Na$_{2}$UGeO$_{6}$ (P4$_{2}$/m, no. 84) by DFT-r2SCAN → mean Bader charge (Na) 0.90 e, mean Bader charge (U) 3.05 e, mean Bader charge (Ge) 2.43 e, mean Bader charge (O) -1.21 e